First-principles data

Formula & Symmetry & Method & Result \\
\hline
PdAg & Fd-3m & DFT (r2SCAN) & volume of the conventional unit cell (Z = 16) 510.2 Å³; volume per atom 15.94 Å³ \\
Ca2AsH & P4/mmm & DFT-PBE & volume of the conventional unit cell 89.41 Å³; number of atoms in the cell 4; volume per atom 22.35 Å³ \\
CdCu3O4 & Pm & DFT-PBEsol & volume of the conventional unit cell 94.97 Å³; number of atoms in the cell 8; volume per atom 11.87 Å³ \\
CsGaS2-mC16 & - & PET-OMat-S+D3(BJ) (machine-learned potential) & volume of the conventional unit cell (16 atoms) 490.4 Å³ \\